According to r²SCAN+rVV10, InSn2Bi (P4/mmm) has a resistivity times mean free path along worst axis of 11.3 ×10⁻¹⁶ Ω m².
According to r²SCAN+rVV10, Mg<sub>3</sub>CdTe<sub>4</sub> (P-4m2) has a gap slope with pressure of 101 meV/GPa, a calculated gap slope with log volume of -4.01 eV, a calculated least direct gap slope with log volume of -4.01 eV and a hydrostatic bulk modulus of 39.6 GPa.
At the r2SCAN meta-GGA level, YbBe<sub>2</sub>Si<sub>2</sub> (P4/nmm) shows a colour CIELAB (L*) of 76, a colour CIELAB (a*) of 3, a colour CIELAB (b*) of 5 and a colour CIELAB (C*) of 6.
According to r²SCAN+rVV10, magnesium aluminate (110) covered by Co<sub>2</sub>FeAl(110) (remark: this method failed a lab check: work of separation) has a work of separation of 1.34 J/m².
According to r2SCAN meta-GGA, La<sub>2</sub>Pd<sub>4</sub>BiAs<sub>3</sub> (P-4m2) has an electrons per atom (filled shells, As 4p) of 3.6 and a band centre from the Fermi level (filled shells, As 4p) of -3.65 eV.
At the r2SCAN meta-GGA level, LaFe<sub>2</sub>GeP (I4mm) shows a mean Bader basin volume (La) of 21.1 Å³, a mean Bader basin volume (Fe) of 12.7 Å³, a mean Bader basin volume (Ge) of 20.5 Å³ and a mean Bader basin volume (P) of 19.6 Å³.
According to r²SCAN+U, Cs<sub>2</sub>SrPu<sub>2</sub>O<sub>7</sub> (Aem2) has a field gradient Vzz (Cs) of 4.50 ×10²¹ V/m², a field gradient's asymmetry (Cs) of 0.91, a quadrupole coupling size (Cs) of 0.373 MHz, a highest NQR line (Cs) of 0.073 MHz, a field gradient Vzz (Sr) of 5.18 ×10²¹ V/m² and a field gradient's asymmetry (Sr) of 0.26.
According to HSE06 with spin–orbit coupling, the In<sub>0.3125</sub>Al<sub>0.6875</sub>As<sub>0.3125</sub>P<sub>0.6875</sub>/Al<sub>0.5</sub>Ga<sub>0.5</sub>As<sub>0.9375</sub>P<sub>0.0625</sub> heterojunction on GaAs(001) has a hole barrier from the first layer into the second of -0.389 eV, a calculated first layer's gap of 2.042 eV and a calculated second layer's gap of 1.951 eV.
According to r²SCAN with HSE06 band edges, Pd3B on Ge(110) (remark: this method failed its lab check) has an electron barrier of 0.66 eV and a hole barrier of -0.01 eV.
At the r²SCAN shifted to the HSE06 gap level, K3In3OsO8 (R-3m) shows a refractive index at 589 nm (across c) of 1.96 and a refractive index at 589 nm (along c) of 1.83.
According to r²SCAN+U, KLiNp<sub>2</sub>Br<sub>8</sub> (P-1) has a net magnetic moment of 0.67 μB/atom.
At the r²SCAN+rVV10 level, NdSbTe (P4/nmm) shows an absorption of a small sphere in water (400 to 700 nm) of 14 μm²/μm³ and an absorption of a small sphere in water (700 to 1350 nm) of 7.8 μm²/μm³.
At the r2SCAN meta-GGA level, Zr<sub>4</sub>Ni<sub>3</sub>Cu (Pmm2) shows a field gradient Vzz (Cu) of 5.09 ×10²¹ V/m², a field gradient's asymmetry (Cu) of 0.10, a quadrupole coupling size (Cu) of 27.1 MHz and a highest NQR line (Cu) of 13.6 MHz.
According to r2SCAN meta-GGA, LiTaO3 (R3m) has a quadrupole coupling size (Ta) of 525 MHz, a highest NQR line (Ta) of 113 MHz, a field gradient Vzz (O) of 2.29 ×10²¹ V/m², a field gradient's asymmetry (O) of 0.06, a quadrupole coupling size (O) of 1.42 MHz and a highest NQR line (O) of 0.426 MHz.
According to r²SCAN+U, Sr2YCr3O8 (P4/mmm) has an elastic constant (C11) of 314 GPa, an elastic constant (C12) of 129 GPa, an elastic constant (C13) of 70.7 GPa, an elastic constant (C33) of 228 GPa, an elastic constant (C44) of 54.9 GPa and an elastic constant (C66) of 126 GPa.
At the r²SCAN+U level, Cr<sub>2</sub>VMoO<sub>6</sub> (R3) shows a volume of 10.4 Å³/atom.
At the r²SCAN with HSE06 band edges level, an O antisite on the F site (O<sub>F</sub>) in Pr<sub>5</sub>Si<sub>2</sub>O<sub>8</sub>(SeO<sub>3</sub>)<sub>3</sub>F (P-1) shows an emission width at 300 K (electron capture at charge 0) of 0.69 eV.
At the r²SCAN with spin–orbit coupling level, C<sub>16</sub>H<sub>24</sub>O<sub>6</sub> (P-1) shows a valence spin splitting of 0.00 meV, a valence spin splitting coefficient α of 0.00 eV Å, a conduction spin splitting of 0.00 meV and a conduction spin splitting coefficient α of 0.00 eV Å.
At the HSE06 hybrid DFT level, Ca<sub>2</sub>Cu<sub>4</sub>Te<sub>3</sub>Se (Cm) (at 3 GPa) (remark: without LO-TO splitting) shows a highest zone-center phonon frequency of 220 cm-1.
According to r2SCAN meta-GGA, SrPd3Zn9 (C2/m) has a field gradient Vzz (Sr) of 4.28 ×10²¹ V/m², a field gradient's asymmetry (Sr) of 0.52, a quadrupole coupling size (Sr) of 31.6 MHz and a highest NQR line (Sr) of 5.15 MHz.
At the HSE06 hybrid DFT level, Hf on In's site next to interstitial F in bixbyite In2O3 (Ia-3) (remark: Hf_In–F_i can rearrange into a lower defect; shallow levels aren't counted) shows a highest stable charge of 1 e and a lowest stable charge of 0 e.
At the r2SCAN meta-GGA level, the (100) facet of Mg<sub>8</sub>In<sub>3</sub> (C2/m) (9.6 Å film) shows a surface energy of 0.78 J/m2.
According to r2SCAN meta-GGA, the (10-10) facet of CaAuP (P6<sub>3</sub>/mmc) (half a layer of Ca termination above AuP) has a work function of 2.11 eV.
According to r²SCAN+rVV10, Cu<sub>2</sub>AlBS<sub>4</sub> (I-4) has a lattice thermal conductivity in its best direction at 300 K by the Boltzmann equation in r2SCAN of 8.37 W/(m K) and a rise in the lattice thermal conductivity in r2SCAN with dispersion forces at 300 K with one isotope of each element of 0.79 %.